{"compound": "monoclinic BaP2O6 (barium metaphosphate)", "space_group": "No. 14", "method": "DFT (r2SCAN)", "C_v(50 K) [J/(mol K)]": 33.3, "C_v(100 K) [J/(mol K)]": 69.3, "C_v(200 K) [J/(mol K)]": 116.1, "C_v(298 K) [J/(mol K)]": 145.8, "C_v(600 K) [J/(mol K)]": 191.7, "C_v(1000 K) [J/(mol K)]": 210.6}
{"compound": "rhombohedral Y2V2Co15", "space_group": "No. 166", "method": "DFT (r2SCAN)", "E_above_hull [meV atom⁻¹]": 21, "energy of cohesion [eV atom⁻¹]": 4.73, "electronic DOS g(E_F) [per eV per atom]": 0.69, "unrenormalized Sommerfeld coefficient γ_0 [mJ/(mol K²)]": 31.0, "ρ [g/cm³]": 7.98}
{"compound": "hexagonal Zr4RuAlC2", "space_group": "No. 187", "method": "PBEsol+DMFT", "Sommerfeld parameter γ [mJ/(mol K²)]": 12.184}
{"compound": "tetragonal Ti2Ni9Al", "space_group": "No. 123", "method": "DFT (r2SCAN)", "E_above_hull [meV atom⁻¹]": 1, "energy of cohesion [eV atom⁻¹]": 5.03, "electronic DOS g(E_F) [per eV per atom]": 0.43, "unrenormalized Sommerfeld coefficient γ_0 [mJ/(mol K²)]": 12.1, "ρ [g/cm³]": 8.03}
{"compound": "cubic PdAl2", "space_group": "No. 225", "method": "DFT (r2SCAN)", "E_above_hull [meV atom⁻¹]": 39, "energy of cohesion [eV atom⁻¹]": 4.39, "electronic DOS g(E_F) [per eV per atom]": 0.37, "unrenormalized Sommerfeld coefficient γ_0 [mJ/(mol K²)]": 2.58, "ρ [g/cm³]": 5.18}
{"compound": "cubic Ba2RhVO6", "space_group": "No. 225", "method": "PET-OMAD-S (machine-learned potential)", "min. optical phonon freq. at Γ (imag. as negative) [1/cm]": 132.9, "orientation-averaged linear thermal expansion coefficient α_L(300 K) [ppm/°C]": 11.50, "Grüneisen parameter at 300 K": 2.197, "constant-pressure heat capacity (Cp) at 300 K [J/(mol K)]": 208.2, "298.15 K entropy [J/(mol K)]": 215.1}
{"compound": "orthorhombic Ti5Ta5Ge6", "space_group": "No. 38", "method": "DFT (r2SCAN)", "E_above_hull [meV atom⁻¹]": 16, "energy of cohesion [eV atom⁻¹]": 5.97, "electronic DOS g(E_F) [per eV per atom]": 0.67, "unrenormalized Sommerfeld coefficient γ_0 [mJ/(mol K²)]": 25.1, "ρ [g/cm³]": 10.21, "formation energy with SOC [eV atom⁻¹]": -0.571}
{"compound": "CaCu2AgAl2", "space_group": "Cmmm", "method": "DFT (r2SCAN)", "E_above_hull [meV atom⁻¹]": 47, "energy of cohesion [eV atom⁻¹]": 3.61, "electronic DOS g(E_F) [per eV per atom]": 0.25, "unrenormalized Sommerfeld coefficient γ_0 [mJ/(mol K²)]": 3.54, "ρ [g/cm³]": 5.29}
{"compound": "monoclinic Ba6O5F", "space_group": "No. 12", "method": "DFT (r2SCAN)", "C_v(50 K) [J/(mol K)]": 98, "C_v(100 K) [J/(mol K)]": 197, "C_v(200 K) [J/(mol K)]": 264, "C_v(298 K) [J/(mol K)]": 282, "C_v(600 K) [J/(mol K)]": 295, "C_v(1000 K) [J/(mol K)]": 298}
{"compound": "hexagonal CoNi7", "space_group": "No. 187", "method": "DFT (r2SCAN)", "C_v(50 K) [J/(mol K)]": 32.8, "C_v(100 K) [J/(mol K)]": 108.0, "C_v(200 K) [J/(mol K)]": 168.0, "C_v(298 K) [J/(mol K)]": 184.0, "C_v(600 K) [J/(mol K)]": 196.0, "C_v(1000 K) [J/(mol K)]": 198.4}
{"compound": "orthorhombic BaYAgTe3", "space_group": "No. 63", "method": "DFT (r2SCAN)", "min. optical phonon freq. at Γ (imag. as negative) [1/cm]": 36.46, "orientation-averaged linear thermal expansion coefficient α_L(300 K) [ppm/°C]": 16.73, "Grüneisen parameter at 300 K": 1.520, "constant-pressure heat capacity (Cp) at 300 K [J/(mol K)]": 150.12, "298.15 K entropy [J/(mol K)]": 285.54}
{"compound": "hexagonal Hf2V3Fe", "space_group": "No. 194", "method": "DFT (r2SCAN)", "E_above_hull [meV atom⁻¹]": 7, "energy of cohesion [eV atom⁻¹]": 5.33, "electronic DOS g(E_F) [per eV per atom]": 0.78, "unrenormalized Sommerfeld coefficient γ_0 [mJ/(mol K²)]": 10.98, "ρ [g/cm³]": 9.94, "formation energy with SOC [eV atom⁻¹]": -0.096}